Simulation summary

compound, symmetry, case, functional, remark, result
Au6CuGe, I4/mmm, -, r²SCAN, -, Cu 3d PDOS per atom integrated over occupied states 9.8; centre of gravity of the occupied Cu 3d states with respect to the Fermi energy -2.66 eV; Au 5d PDOS per atom integrated over occupied states 9.7; centre of gravity of the occupied Au 5d states with respect to the Fermi energy -4.57 eV; Ge 4s PDOS per atom integrated over occupied states 1.7; centre of gravity of the occupied Ge 4s states with respect to the Fermi energy -8.59 eV
Ag2BaSSe3Ti, P1, -, r2SCAN+rVV10, -, ΔEf -1.2 eV/atom
BF2KO, P21/c, "F antisite on the O site, site 4e at 0.2 0.14 0.3", HSE06, -, transition level (+1/-1) above Ev 5.84 eV; transition level (+1/-1) below Ec 2.27 eV
Ba2GeOZn, P21/m, -, r2SCAN+rVV10, -, stiffness matrix element C44 28.5 GPa; stiffness matrix element C55 26.3 GPa; stiffness matrix element C66 22.2 GPa; stiffness matrix element C15 2.7 GPa; stiffness matrix element C25 0.6 GPa; stiffness matrix element C35 8.7 GPa
Ru2Ti3Zn, P4/mmm, -, r²SCAN, -, shear modulus G 96.5 GPa; modulus of elasticity 247 GPa; Poisson's ratio ν 0.28; crystal density 7.76 g/cm^3; bulk modulus −V(∂P/∂V) 184 GPa; A^U 0.16
BaTe2Tl2, R-3m, -, HSE06+D3, -, theoretical lowest direct bandgap 2.10 eV; theoretical Eg^SOC 1.44 eV; crystal density 7.30 g/cm^3; energy relative to the most stable decomposition products 8 meV per atom
Fr2O7S2, P-1, -, r²SCAN, -, ΔEf -1.8 eV/atom
BeS5Zn4, I-4m2, -, r2SCAN+rVV10, -, shear modulus G 40 GPa; modulus of elasticity 103 GPa
PdS2Se4Ta2, C2/m, -, r2SCAN+rVV10, -, tantalum electric field gradient (Vzz) -12.2 ×10²¹ V/m²; quadrupole asymmetry parameter for tantalum 0.90; absolute value of the nuclear quadrupole coupling constant of tantalum 934 MHz; highest pure quadrupole resonance frequency of tantalum 183 MHz; sulfur electric field gradient (Vzz) -1.82 ×10²¹ V/m²; quadrupole asymmetry parameter for sulfur 0.84
Pnma Ni2Si(101) on R-3m RbLaSe2(0001), -, -, r2SCAN+rVV10, this method failed a lab check: work of separation, work of separation 0.33 J/m²
Ge2Pt5, C2/c, -, r²SCAN, -, "CIELAB lightness L* 80; CIELAB a* (+ red, − green) 0.00; CIE b* 5; C* (CIELAB color) 5"
Mo4S8Se2Ti, -, "Re dopant on a Mo site (site 2 of 4) in a sheet, 1 in 8", TASK, doubtful, vacuum work function 5.4 eV